compound	space group	case	method	result
Mn-Pd-Pt compound MnPd₄Pt	Cmmm	-	DFT-r2SCAN	magnetic moment per atom 0.95 μB per atom
ZnBeS2	Pmn21	at 600 K	DFT-r2SCAN	κph 8.6 W m-1 K-1; phonon thermal conductivity of the isotopically pure crystal 8.8 W m-1 K-1; lattice thermal conductivity of a polycrystal with 100 nm grains 4.6 W m-1 K-1; lattice heat diffusivity 3.7 mm²/s; volumetric heat capacity at constant volume 2.33 MJ/(m³ K); heat-capacity-weighted phonon–phonon linewidth in per cent of frequency 1.8